Calculated properties

r2SCAN gives the (231) MnPd4 surface (space group I4/m, #87) a surface energy of 1.70 J/m2. r2SCAN gives Er(IO3)3 (space group P2_1/c, #14) (remark: 4f levels left out) an energy above hull of 0.0 meV/atom, a density of 5.82 g/cm³ and a formation energy with spin-orbit coupling of -1.057 eV/atom. When Er(IO3)3 (phase not stated) is measured, the density is 5.95 g/cm³ (calculated X-ray density) and the formation enthalpy is -1381 kJ/mol (298.15 K). r2SCAN+rVV10 gives RbAg2YCl6 (space group R3) a field gradient Vzz (Rb) of 2.96 ×10²¹ V/m², a field gradient's asymmetry (Rb) of 0.00, a quadrupole coupling size (Rb) of 9.56 MHz, a highest NQR line (Rb) of 4.78 MHz, a field gradient Vzz (Y) of -0.65 ×10²¹ V/m² and a field gradient's asymmetry (Y) of 0.00. HSE06 predicts that the (110) surface of ThS2 (thorium disulfide) (space group Fm-3m, #225) (thickness t = 11.7 Å) has a mean distance to the nearest neighbour of 2.792 Å, a distance between the film's outermost nuclei of 9.517 Å and a shortest distance between two atoms of 2.705 Å.